First-principles data

Crystal	Space group	Theory	Result
Ba8GeN2	C2/m	r2SCAN+rVV10	ΔE_hull 106 meV per atom; E_coh per atom 3.28 eV/atom; electronic DOS g(EF) 0.42 per eV per atom; unrenormalised electronic heat capacity coefficient 10.9 mJ/(mol K²); crystallographic density Dx 3.45 g/cm^3
MgAg14Sn	P4/mmm	r2SCAN	ΔE_hull 13 meV per atom; E_coh per atom 2.84 eV/atom; electronic DOS g(EF) 0.23 per eV per atom; unrenormalised electronic heat capacity coefficient 8.8 mJ/(mol K²); crystallographic density Dx 9.70 g/cm^3; DFT+SOC formation energy -0.019 eV/atom
Sr2PdAgP2	P-6m2	r2SCAN	ΔE_hull 8 meV per atom; E_coh per atom 3.88 eV/atom; electronic DOS g(EF) 0.20 per eV per atom; unrenormalised electronic heat capacity coefficient 2.82 mJ/(mol K²); crystallographic density Dx 5.51 g/cm^3
Zr12Co6In	Im-3	r2SCAN	ΔE_hull 105 meV per atom; E_coh per atom 5.37 eV/atom; electronic DOS g(EF) 1.09 per eV per atom; unrenormalised electronic heat capacity coefficient 49.0 mJ/(mol K²); crystallographic density Dx 7.10 g/cm^3